{"formula": "Al4(P2S6)3", "sg": "C2", "xc": "r2SCAN+rVV10", "constant-volume heat capacity (Cv, 50 K) [J/(mol K)]": 95, "constant-volume heat capacity (Cv, 100 K) [J/(mol K)]": 274, "constant-volume heat capacity (Cv, 200 K) [J/(mol K)]": 484, "constant-volume heat capacity (Cv, 298 K) [J/(mol K)]": 580, "constant-volume heat capacity (Cv, 600 K) [J/(mol K)]": 664, "constant-volume heat capacity (Cv, 1000 K) [J/(mol K)]": 686}
{"formula": "AlNiZr", "sg": "P-62m, #189", "xc": "r2SCAN meta-GGA", "E above hull [meV per atom]": 0.0, "cohesive energy of the solid [eV per atom]": 5.32, "density of states at the Fermi energy [per eV per atom]": 0.34, "band-structure Sommerfeld coefficient γ_band [mJ/(mol K²)]": 2.43, "volumetric mass density [g/cc]": 6.18}
{"formula": "Cu2Ga3Sr", "sg": "Cmcm, #63", "xc": "r2SCAN meta-GGA", "E above hull [meV per atom]": 0.0, "cohesive energy of the solid [eV per atom]": 3.39, "density of states at the Fermi energy [per eV per atom]": 0.18, "band-structure Sommerfeld coefficient γ_band [mJ/(mol K²)]": 2.58, "volumetric mass density [g/cc]": 6.57}
{"formula": "BiGaAlSe4", "sg": "P4/nnc", "xc": "r2SCAN+rVV10", "constant-volume heat capacity (Cv, 50 K) [J/(mol K)]": 65.1, "constant-volume heat capacity (Cv, 100 K) [J/(mol K)]": 114.8, "constant-volume heat capacity (Cv, 200 K) [J/(mol K)]": 151.9, "constant-volume heat capacity (Cv, 298 K) [J/(mol K)]": 163.1, "constant-volume heat capacity (Cv, 600 K) [J/(mol K)]": 171.5, "constant-volume heat capacity (Cv, 1000 K) [J/(mol K)]": 173.6}
{"formula": "amorphous Si0.62Ca0.38O1.14N0.32", "xc": "r2SCAN+rVV10", "remark": "a learned potential made the glass", "S_vib(300 K) [k_B per atom]": 1.90, "zero-point energy per atom [meV per atom]": 91.0}
{"formula": "Al2CaRu", "sg": "P4/mmm, #123", "case": "in the unit cell of CaRuGa2", "xc": "PBEsol+DMFT", "Sommerfeld parameter γ [mJ/(mol K²)]": 3.608}
{"formula": "EuIr4In2Ge4", "sg": "I-42m", "xc": "r2SCAN meta-GGA", "S_vib(50 K) [J/(mol K)]": 48, "S_vib(100 K) [J/(mol K)]": 150, "S_vib(200 K) [J/(mol K)]": 304, "S_vib(298 K) [J/(mol K)]": 405, "S_vib(600 K) [J/(mol K)]": 592, "S_vib(1000 K) [J/(mol K)]": 730}
{"formula": "CuNi2", "sg": "Immm, #71", "xc": "PBEsol+DMFT", "Sommerfeld parameter γ [mJ/(mol K²)]": 41.31}
{"formula": "MnPdZr4", "sg": "P4/mcc, #124", "xc": "r2SCAN meta-GGA", "E above hull [meV per atom]": 54, "cohesive energy of the solid [eV per atom]": 5.25, "density of states at the Fermi energy [per eV per atom]": 0.91, "band-structure Sommerfeld coefficient γ_band [mJ/(mol K²)]": 12.90, "volumetric mass density [g/cc]": 7.25}
{"formula": "Cu3O12Pt4Y", "sg": "Im-3, #204", "xc": "r2SCAN+U", "E above hull [meV per atom]": 101, "density of states at the Fermi energy [per eV per atom]": 0.28, "band-structure Sommerfeld coefficient γ_band [mJ/(mol K²)]": 13.2, "volumetric mass density [g/cc]": 9.68, "ΔE_f with SOC [eV per atom]": -1.109}
{"formula": "Ag2AsBa2P", "sg": "P-6m2, #187", "xc": "r2SCAN+rVV10", "S_vib(50 K) [J/(mol K)]": 40.8, "S_vib(100 K) [J/(mol K)]": 108.0, "S_vib(200 K) [J/(mol K)]": 198.0, "S_vib(298 K) [J/(mol K)]": 255.0, "S_vib(600 K) [J/(mol K)]": 358.2, "S_vib(1000 K) [J/(mol K)]": 433.8}
{"formula": "Tl3Pu2SnTe6", "sg": "C2/m", "xc": "r2SCAN+rVV10", "E above hull [meV per atom]": 18, "cohesive energy of the solid [eV per atom]": 3.53, "density of states at the Fermi energy [per eV per atom]": 0.30, "band-structure Sommerfeld coefficient γ_band [mJ/(mol K²)]": 8.4, "volumetric mass density [g/cc]": 7.88, "ΔE_f with SOC [eV per atom]": -0.745}